monoclinic Na3SiSe4 (P21/c), V_Na center, 4e site (0.43, 0.61, 0.48) / r²SCAN+rVV10 with HSE06 band edges (remark: further charges may be stable) / transition level above valence band (0/-1) 1.00 eV / transition level below conduction band (0/-1) 1.74 eV
Sm2O3 (Ia-3) / r2SCAN / field gradient Vzz (O) 1.30 ×10²¹ V/m² / field gradient's asymmetry (O) 0.73 / quadrupole coupling size (O) 0.802 MHz / highest NQR line (O) 0.222 MHz
monoclinic Bi2Ir2SeS (P21) / HSE06 / formation energy -0.4 eV per atom
orthorhombic GaInSr2Se5 (Cmc21) / r²SCAN+rVV10 / formation energy -1.5 eV per atom
ScSe0.5As0.5 (Fm-3m), randomly mixed alloy / r2SCAN / mean nearest neighbour distances (Sc–Se) 2.77 Å / mean nearest neighbour distances (Sc–As) 2.70 Å
monoclinic Pb4Sr2Sb3As (Cm) / MACE-MPA-0 (machine-learned potential) / highest zone-centre vibration of the computed cell 143.2 cm⁻¹
NdCu3Al4O12 (Im-3), temperature: 300 / Boltzmann equation in the hybrid HSE06 / mean width of the phonons, as a share of their frequency, at 300 K by the Boltzmann equation in HSE06 0.66 %
LaScTeO6 (P-31c) / r2SCAN / elastic constant (C11) 244 GPa / elastic constant (C12) 119 GPa / elastic constant (C13) 91.7 GPa / elastic constant (C33) 157 GPa / elastic constant (C44) 59.8 GPa / elastic constant (C15) 21.2 GPa
monoclinic ScSeS (C2/m) / r2SCAN / nearest neighbours (Se–Se) 2.37 Å / nearest neighbours (Sc–S) 2.58 Å
monoclinic CuNi6Fe2 (C2/m) / r2SCAN / elastic constant (C46) -1.5 GPa
cubic ScAgCs2F6 (Fm-3m) / r2SCAN / field gradient Vzz (Cs) 0.00 ×10²¹ V/m² / field gradient Vzz (Ag) 0.00 ×10²¹ V/m² / field gradient Vzz (Sc) 0.00 ×10²¹ V/m² / field gradient Vzz (F) 4.30 ×10²¹ V/m² / field gradient's asymmetry (F) 0.00
tetragonal AlW (P4/nmm) / r2SCAN / volume 15 Å³ per atom